Computed values

tantalum tungsten boride TaWB2 (Pmc2_1, No. 26) | r²SCAN | mean atoms-in-molecules (AIM) charge on Ta 1.35 e | mean atoms-in-molecules (AIM) charge on W 0.62 e | mean atoms-in-molecules (AIM) charge on B -0.99 e
P-4m2 InGaSb2(100) [zincblende (110)] on R-3m Ca2AsI(10-14), fit 2 | r2SCAN+rVV10 | work of separation 0.598 J m-2 | shortest distance across the interface 2.74 Å | interfacial dipole 1.02 eV
Rb2MgGaSb2 (Ibam) | r2SCAN+rVV10 | R(450 nm) 32 % | R(550 nm) 38 % | R(633 nm) 41 % | R(650 nm) 40 %
C5H5N2NaO4 (P-1, No. 2) | r2SCAN+rVV10 | single-crystal elastic constant C11 26.8 GPa | single-crystal elastic constant C12 14.1 GPa | single-crystal elastic constant C13 7.7 GPa | single-crystal elastic constant C22 36.3 GPa | single-crystal elastic constant C23 21.6 GPa | single-crystal elastic constant C33 74.0 GPa
gadolinium tungsten oxide Gd2WO6 (P2_12_12_1, No. 19), (120) surface, terminated by 2 O, with O beneath | r²SCAN | magnetic moment within the atomic spheres of the uppermost Gd atoms 6.81 μ_B
(001)-oriented Pb5Se4Te surface (Immm, No. 71), 10.9 Å thick film | r²SCAN | calculated direct gap Eg,dir 0.306 eV
zinc-blende AlAs (F-43m), O on As's site next to a vacancy of As | HSE06 (remark: the host may rearrange around O_As–v_As(-1); O_As–v_As can rearrange into a lower defect) | pairing energy (positive = bound) for n-type limit, EF = Ec 0.54 eV
tetragonal Ru2Ge3, hole-type charge carriers | HSE06 + spin-orbit coupling | absolute Seebeck coefficient S(T = 300 K) at doping level N = 1e+18 cm⁻³ 333 uV/K | absolute Seebeck coefficient S(T = 300 K) at doping level N = 1e+19 cm⁻³ 152 uV/K | absolute Seebeck coefficient S(T = 300 K) at doping level N = 1e+20 cm⁻³ 42 uV/K
intermetallic Sc2WAl3 (P6_3/mmc, No. 194) | r²SCAN | formation energy per atom -0.35 eV per atom
cesium yttrium zinc telluride CsYZnTe3 (Cmcm, No. 63) | r2SCAN, of the electrons alone, at long wavelengths | birefringence δ 0.408 | index of refraction 2.463
intermetallic FePt3Cd2 (P4/mmm, No. 123) | SOGGA | formation energy per atom -0.25 eV per atom
hafnium titanium oxide HfTiO4 (P2/c, No. 13) | r²SCAN | highest polar LO phonon frequency 832 cm-1
nickel zinc arsenide Ni2ZnAs2 (P-1, No. 2) | r2SCAN+rVV10 | net magnetization 0.00 μB/atom
W3Pt (Pm-3n), +1% biaxial strain in the (001) plane | vdW-DF-cx | D(E) averaged from about 0.2 eV below to about 0.2 eV above EF 0.932 states/eV per atom
intermetallic WRh3 (P6_3/mmc, No. 194) | r²SCAN | imaginary part of the interband dielectric function at 0.5 eV 47 | imaginary part of the interband dielectric function at 0.75 eV 40 | imaginary part of the interband dielectric function at 1 eV 38 | imaginary part of the interband dielectric function at 1.25 eV 31 | imaginary part of the interband dielectric function at 1.5 eV 38 | imaginary part of the interband dielectric function at 2 eV 48
monoclinic HfO2 (P21/c), Ca on Hf's site next to Ta on Hf's site | r²SCAN | double acceptor level (-/2-) above Ev 4.29 eV | triple acceptor level (2-/3-) above Ev 4.78 eV
barium bismuth sulfide BaBi2S4 (Cmcm, No. 63) | PET-OMat-S (machine-learned potential) | lowest Γ-point phonon frequency excluding acoustic modes (imaginary reported as negative) -26.74 cm-1
lanthanum magnesium chromium oxide La2MgCrO6 (C2/m, No. 12) | r2SCAN+U and HSE06 | static εr 28.3
ZrAg3 (Pmmn) | r²SCAN | nearest-neighbour Ag–Ag distance 2.86 Å | NN Zr–Ag separation 2.89 Å
intermetallic Sc2FeCo3 (R-3m, No. 166), +0.8% biaxial strain parallel to (0001) | r²SCAN | calculated energy gap 0.00 eV
cobalt manganese selenide CoMnSe4 (P2/m, No. 10) | r2SCAN + spin-orbit coupling | magnetocrystalline anisotropy constant 0.19 MJ/m³ | spin magnetization 0.26 T
intermetallic Y4PdCu3 (Pmm2, No. 25) | r²SCAN | ratio of absorption cross-section to particle volume for a small sphere suspended in water at wavelengths of 400 to 700 nm 27 μm²/μm³ | ratio of absorption cross-section to particle volume for a small sphere suspended in water at wavelengths of 700 to 1350 nm 5.7 μm²/μm³
intermetallic CaMgAl (Imma, No. 74) | HISS | calculated energy gap 0.00 eV
As2Te2Se (R-3m, No. 166) | r2SCAN+rVV10 | calculated band gap energy Eg of the free-standing monolayer 0.97 eV | calculated Eg,dir (monolayer) 1.03 eV | calculated monolayer band gap with spin-orbit coupling 0.80 eV